{"compound": "K4Ti3S14(20-1)", "space_group": "C2/c, monoclinic", "system": "terminated by a half layer of K2S4 over S, Ti, S, S, S, K, S, Ti, S, K, S, S, S, Ti, S, K2S4 and S", "method": "r2SCAN", "outer atoms move out from slab middle (K) [Å]": -0.44}
{"compound": "SrCaGe2(010)", "space_group": "Pmc21, orthorhombic", "system": "terminated by CaGe over SrGe", "method": "r2SCAN", "outer atoms move out from slab middle (Ca) [Å]": 0.07, "outer atoms move out from slab middle (Ge) [Å]": -0.12}
{"compound": "Bi2InS4(110)", "space_group": "Pbam, orthorhombic", "system": "terminated by Bi over S", "method": "r2SCAN", "outer atoms move out from slab middle (Bi) [Å]": -0.12}
{"compound": "LaNiGa", "space_group": "P21/c", "system": "(100) surface, ending in La over Ga", "method": "r2SCAN", "outer atoms move out from slab middle (La) [Å]": -0.07}
{"compound": "cubic perovskite CsHgF3(210)", "system": "terminated by a half layer of CsF over HgF2", "method": "r2SCAN", "outer atoms move out from slab middle (Cs) [Å]": -0.24, "outer atoms move out from slab middle (F) [Å]": -0.19}
{"compound": "Pr2Ti2O5S2(001)", "space_group": "I4/mmm, tetragonal", "system": "terminated by S over Pr", "method": "r2SCAN", "outer atoms move out from slab middle (S) [Å]": 0.04}
{"compound": "Gd3ScO", "space_group": "Pm-3m", "system": "(110) surface, ending in half a plane of GdScO over 2 Gd", "method": "r2SCAN", "outer atoms move out from slab middle (Sc) [Å]": -0.18, "outer atoms move out from slab middle (Gd) [Å]": 0.04, "outer atoms move out from slab middle (O) [Å]": -1.33}
{"compound": "Tl2PdSe2", "space_group": "Pbam", "system": "(110) surface, ending in Tl over Se and Tl", "method": "r²SCAN+rVV10", "outer atoms move out from slab middle (Tl) [Å]": -0.17}
{"compound": "Sc2S3(103)", "space_group": "Fddd, orthorhombic", "system": "terminated by Sc2S3 over Sc2S3", "method": "r2SCAN", "outer atoms move out from slab middle (Sc) [Å]": -0.15}
{"compound": "Rh2VSn(112)", "space_group": "I4/mmm, tetragonal", "system": "terminated by Rh2VSn over Rh2VSn", "method": "r2SCAN", "outer atoms move out from slab middle (Rh) [Å]": -0.17, "outer atoms move out from slab middle (Sn) [Å]": 0.23, "outer atoms move out from slab middle (V) [Å]": -0.10}
{"compound": "monoclinic TiO(010)", "system": "terminated by TiO over TiO", "method": "r2SCAN", "outer atoms move out from slab middle (Ti) [Å]": -0.09}
{"compound": "BaAu2(10-11)", "space_group": "P6/mmm, hexagonal", "system": "terminated by Au over Ba", "method": "r2SCAN", "outer atoms move out from slab middle (Au) [Å]": -0.24}